DFT results

Within r2SCAN, lithium niobite [R3m] is found to have a dimensionless Fröhlich hole–LO-phonon coupling strength of 0.80 and a Fröhlich α for electrons of 1.7.

Within r2SCAN, calcium thiosilicate [Pnma] is found to have a dimensionless Fröhlich hole–LO-phonon coupling strength of 3.3 and a Fröhlich α for electrons of 2.6.

Ga2In6PtO8 [Fm-3m] was studied in r2SCAN, where its dimensionless Fröhlich hole–LO-phonon coupling strength equals 3.3 and its Fröhlich α for electrons equals 0.46.

Within r2SCAN, geikielite (magnesium titanate) [R-3] is found to have a dimensionless Fröhlich hole–LO-phonon coupling strength of 4.1 and a Fröhlich α for electrons of 5.3.